Calculated properties

Q: What does G0W0 from r2SCAN give for C₁₁H₉BN₂F₄ (P1, #1)?
A: The offset of the lowest direct bandgap above the fundamental bandgap in one-shot GW before excitonic corrections is 0.05 eV.

Task: estimate the G0W0 from r2SCAN result for TlLaO₃ (Pnma, #62).
Answer: offset of the lowest direct bandgap above the fundamental bandgap in one-shot GW before excitonic corrections 0.00 eV